Formula	Symmetry	Functional	Conventional cell volume [Å³]	Number of atoms in the cell	Volume per atom [Å³]
tetragonal V2WTaGe2	P4mm	PBEsol	87.49	6	14.58